r2SCAN predicts that Hf<sub>4</sub>GaSnC<sub>2</sub> (space group P-6m2) has a d<sub>NN</sub>(Hf–C) of 2.27 Å, a d<sub>NN</sub>(Hf–Ga) of 2.92 Å and a d<sub>NN</sub>(Hf–Sn) of 3.06 Å. r2SCAN predicts that BaCu<sub>2</sub>TiS<sub>4</sub> (space group I222) has a conduction-band density-of-states effective mass of 1.8 m₀, a N<sub>C</sub> (300 K) of 6.3e+19 cm⁻³, an energy offset of the second conduction band from the first of 0.13 eV, a hole eff. mass of 0.63 m₀, a density-of-states mass m<sub>d</sub>* for holes of 0.70 m₀ and an effective density of states in the valence band at 300 K of 1.5e+19 cm⁻³. r2SCAN predicts that beta-Nb<sub>2</sub>C has a √⟨u²⟩ per Cartesian component for Nb at 298 K of 0.054 Å and a √⟨u²⟩ per Cartesian component for C at 298 K of 0.062 Å. r2SCAN predicts that HfFe<sub>4</sub>Pt (space group F-43m) has a magnitude of the Hf spin magnetic moment with spin-orbit coupling of 0.39 Bohr magnetons, a magnitude of the Fe spin magnetic moment with spin-orbit coupling of 2.68 Bohr magnetons, a magnitude of the Pt spin magnetic moment with spin-orbit coupling of 0.36 Bohr magnetons and a net spin moment μ<sub>S</sub> from a spin-orbit calculation of 10.01 μB per formula unit. r²SCAN+rVV10 predicts that Y<sub>3</sub>Ag<sub>3</sub>ZrTe<sub>8</sub> (space group R-3m) has an elastic constant C<sub>11</sub> of 83.4 GPa, an elastic constant C<sub>12</sub> of 30.0 GPa, an elastic constant C<sub>13</sub> of 34.1 GPa, an elastic constant C<sub>33</sub> of 64.8 GPa, an elastic constant C<sub>44</sub> of 9.6 GPa and an elastic constant C<sub>14</sub> of -3.3 GPa. r²SCAN+rVV10 gives In<sub>2</sub>TeSe<sub>2</sub> (space group C2/m) an occupied Te 5p band center relative to the valence band maximum of -2.27 eV, a selenium 4p occupation number per atom of 4.5 and an occupied Se 4p band center relative to the valence band maximum of -2.68 eV. r2SCAN gives YMg2Si2 (space group I4/mmm) an ε<sub>2</sub> at 0.5 eV excluding the intraband (Drude) term of 52, an ε<sub>2</sub> at 0.75 eV excluding the intraband (Drude) term of 27, an ε<sub>2</sub> at 1 eV excluding the intraband (Drude) term of 19, an ε<sub>2</sub> at 1.25 eV excluding the intraband (Drude) term of 17, an ε<sub>2</sub> at 1.5 eV excluding the intraband (Drude) term of 14 and an ε<sub>2</sub> at 2 eV excluding the intraband (Drude) term of 15. r²SCAN+U predicts that Ba2Cr7O14 (space group R-3m) has a formation energy of -2.45 eV/atom. r2SCAN predicts that Mg<sub>4</sub>Pt<sub>3</sub>Au(100) (space group P4/mmm) (outermost layer half a layer of Mg, subsurface Pt<sub>3</sub>Au) has an isotropic part of the surface stress tensor (positive for tension) of 2.5 N/m. r²SCAN+U gives CoIn<sub>2</sub>GeO<sub>6</sub> (space group R3) a modulus of elasticity in shear of 72.2 GPa, a Young's modulus E of 190 GPa, a lateral contraction ratio ν of 0.32, a mass per unit volume of 6.81 g/cm^3, a B of 167 GPa and a universal anisotropy index (5G_V/G<sub>R</sub> + K<sub>V</sub>/K<sub>R</sub> − 6) of 0.38. r2SCAN predicts that Nb<sub>2</sub>Ru<sub>5</sub>B<sub>2</sub>Sb (space group P4/mbm) has an ε<sub>2</sub> at 0.5 eV excluding the intraband (Drude) term of 7.3, an ε<sub>2</sub> at 0.75 eV excluding the intraband (Drude) term of 5.6, an ε<sub>2</sub> at 1 eV excluding the intraband (Drude) term of 20, an ε<sub>2</sub> at 1.25 eV excluding the intraband (Drude) term of 30, an ε<sub>2</sub> at 1.5 eV excluding the intraband (Drude) term of 27 and an ε<sub>2</sub> at 2 eV excluding the intraband (Drude) term of 28. HSE06 predicts that V<sub>2</sub>IrRh (space group Cmmm) (1 + 1 superlattice) has a volume of 13.3 A^3/atom. r2SCAN predicts that MgPd<sub>2</sub>Ga<sub>8</sub> (space group C2/m) has a reflectance at 450 nm of 71 %, a reflectance at 550 nm of 71 %, a reflectance at 633 nm of 70 % and a reflectance at 650 nm of 70 %. r2SCAN predicts that rhombohedral ErCo12B6 (space group R-3m) has a V<sub>zz</sub>(B) of 0.74 ×10²¹ V/m², a B quadrupolar asymmetry parameter η<sub>Q</sub> of 0.67, a magnitude of C<sub>Q</sub>(B) of 0.727 MHz and a highest-frequency B NQR line of 0.390 MHz. r2SCAN predicts that Cu<sub>2</sub>C<sub>3</sub>S<sub>3</sub> (space group P-1) (at 300 K) (remark: metallic, and in good metals electrons carry most of the heat; the lattice part leaves out scattering by electrons, so may be too high) has a lattice contribution to the thermal conductivity of 1.3 W/mK, a κ<sub>lat</sub> without phonon-isotope scattering of 1.3 W/mK, a phonon thermal conductivity κ<sub>ph</sub> in grains of size 100 nm of 1.2 W/mK, a lattice thermal diffusivity of 0.68 mm²/s, a heat capacity at constant volume (C<sub>v</sub>) of 1.96 MJ/(m³ K) and a heat-capacity-weighted anharmonic linewidth-to-frequency ratio in percent of 6.8. r2SCAN gives CaY<sub>2</sub>Ga<sub>2</sub> (space group P4/mbm) an absorption cross section per unit volume of a small sphere in water from 400 to 700 nm of 28 μm²/μm³ and an absorption cross section per unit volume of a small sphere in water from 700 to 1350 nm of 5.3 μm²/μm³.